We ran r2SCAN meta-GGA on rhombohedral Ag3AsSe3 (R3c, rhombohedral) (remark: signs depend on the cell's orientation) and found that its second-harmonic coefficient (d22) is -32.6 pm/V, its second-harmonic coefficient (d31) is -21.5 pm/V and its second-harmonic coefficient (d33) is 18.9 pm/V.
When cubic GaO6Sr2V (Fm-3m, cubic) is calculated with r2SCAN meta-GGA, the electrons per atom (filled shells, Ga 4s) is 0.5, the band centre from the valence band top (filled shells, Ga 4s) is -6.58 eV, the electrons per atom (filled shells, Ga 4p) is 0.7, the band centre from the valence band top (filled shells, Ga 4p) is -4.24 eV, the electrons per atom (filled shells, V 3d) is 2.9 and the band centre from the valence band top (filled shells, V 3d) is -3.88 eV.
When rhombohedral ordered In0.25Al0.75N (R3m, rhombohedral) is calculated with DD-RSH-CAM, the calculated band gap is 2.98 eV.
When cubic ZnS (100) on tetragonal SrWO4 (001) is calculated with r2SCAN+rVV10 with HSE06 band edges, the valence offset (film less substrate) is 2.91 eV and the conduction offset (film less substrate) is 0.360 eV.